First-principles data

Calculations on SbB$_5$N$_6$ (R32) with GFN1-xTB (tight binding) yield a conventional cell volume (hexagonal axes, 36 atoms) of 368.7 Å³. With r2SCAN meta-GGA, we obtain for Li$_2$Ba$_6$Pb$_3$(P$_4$O$_{13}$)$_2$(P$_2$O$_7$)$_2$ (P-1) a unit cell volume (63 atoms) of 904.7 Å³ and a volume per atom of 14.36 Å³. With HSE06 hybrid DFT, we obtain for In$_2$Ti$_2$O$_7$ (C2/m) a conventional cell volume of 300.5 Å³ and a number of formula units Z of 2. With r2SCAN meta-GGA, we obtain for La$_3$YIn$_4$ (P4/mmm) a volume of the unit cell (8 atoms) of 238.4 Å³. With PET-OMat-S (machine-learned potential), we obtain for AuCuV$_2$Te$_4$ (P-6m2) a unit-cell volume of 222.5 Å³ and a number of formula units Z of 1. With SevenNet-l3i5 (machine-learned potential), we obtain for GeC3Si16 (P1) a unit cell volume (Z = 1) of 342.6 Å³. Calculations on Fe$_2$PdNiB$_2$ (Fmm2) with PET-OMat-S (machine-learned potential) yield a cell volume V of 233.5 Å³, a number of atoms in the cell of 24 and a volume per atom of 9.729 Å³. Calculations on bismuth sulfide iodide (P3m1) with vdW-DF3-opt1 yield a unit cell volume (3 atoms) of 95.74 Å³ and a volume per atom of 31.91 Å³. Calculations on NaV2H6 (P4/mmm) with r2SCAN meta-GGA yield a unit cell volume (Z = 1) of 93.87 Å³. Calculations on Sr$_2$La$_4$Bi$_3$O$_4$Te (P4/mmm) with r2SCAN meta-GGA yield a cell volume V (14 atoms) of 376.3 Å³ and a volume per atom of 26.88 Å³. Calculations on Zr$_3$WN$_6$ (Cmc2$_1$) with r2SCAN meta-GGA yield a unit cell volume (Z = 4) of 500.0 Å³. Calculations on Si3O6Br (C2/m) with r2SCAN meta-GGA yield a unit cell volume (Z = 8) of 1582 Å³ and a volume per atom of 19.77 Å³. Calculations on RhCu$_9$Al$_8$ (P2/c) with r2SCAN meta-GGA yield a volume of the conventional unit cell (36 atoms) of 461.9 Å³ and a volume per atom of 12.83 Å³. Calculations on NbW$_2$MoSe$_8$ (Imm2) with r²SCAN+D3(BJ) yield a conventional cell volume of 499.5 Å³, a number of formula units Z of 2 and a volume per atom of 20.81 Å³. Calculations on SrLu$_2$Te$_4$ (Pnma) with r2SCAN meta-GGA yield a volume of the unit cell of 932.4 Å³, a number of formula units Z of 4 and a volume per atom of 33.30 Å³. Calculations on CsInCl3 (I4/m) with vdW-DF2 yield a volume of the unit cell (100 atoms) of 3457 Å³ and a volume per atom of 34.57 Å³. Calculations on Co$_4$PtNi$_8$ (C2/m) with PET-OMat-S (machine-learned potential) yield a unit-cell volume (Z = 2) of 291.6 Å³ and a volume per atom of 11.22 Å³. Calculations on AgAuTl$_2$Te$_8$ (P-1) with DFT (PBEsol) yield a unit cell volume (12 atoms) of 345.5 Å³. Calculations on Y$_2$ScAlO$_6$ (P2$_1$/c) with DFT (PBEsol) yield a volume of the unit cell of 221.7 Å³ and a number of atoms in the cell of 20. With r2SCAN meta-GGA, we obtain for Heusler Co$_2$MnSb a cell volume V of 213.1 Å³ and a number of atoms in the cell of 16. Calculations on IrRhZnAl (F-43m) with PET-OMAD-S (machine-learned potential) yield a cell volume of 211.5 Å³ and a number of atoms in the cell of 16. Calculations on wurtzite mercuric sulfide with DFT (PBEsol) yield a conventional cell volume of 102.1 Å³ and a number of atoms in the cell of 4. Calculations on Er$_8$Mn$_7$O$_{24}$ (P-1) with r²SCAN+U yield a cell volume V of 428.6 Å³ and a number of atoms in the cell of 39. With r²SCAN+D3(BJ)-ATM, we obtain for Be$_3$CdSe$_2$Te$_2$ (Fmm2) a unit cell volume of 709.9 Å³ and a number of atoms in the cell of 32. With r²SCAN+rVV10, we obtain for HfPt$_2$S$_3$Se$_3$ (P3m1) a unit cell volume of 190.3 Å³, a number of atoms in the cell of 9 and a volume per atom of 21.15 Å³. Calculations on Mn$_3$Ni$_6$Ge$_4$ (P6/mmm) with r2SCAN meta-GGA yield a cell volume V of 171.2 Å³ and a number of atoms in the cell of 13. With r²SCAN+D3(BJ), we obtain for NbSeS (R-3m) a unit cell volume (hexagonal axes, Z = 6) of 378.2 Å³. With r²SCAN+U, we obtain for Li$_2$VTeO$_6$ (P1) a unit cell volume (10 atoms) of 106.7 Å³. Calculations on Ge$_2$SSe (Pmn2$_1$) with rev-vdW-DF2 yield a conventional cell volume of 177.9 Å³, a number of formula units Z of 2 and a volume per atom of 22.23 Å³. With r²SCAN+rVV10, we obtain for ZrAg$_5$ (P4/mmm) a volume of the unit cell of 106.5 Å³, a number of formula units Z of 1 and a volume per atom of 17.74 Å³. With r2SCAN meta-GGA, we obtain for Ta$_2$V$_{11}$ (R-3m) a cell volume V (hexagonal axes, 39 atoms) of 565.9 Å³ and a volume per atom of 14.51 Å³. With GAM, we obtain for L12 Pd$_3$Sn a unit cell volume of 67.38 Å³ and a number of atoms in the cell of 4.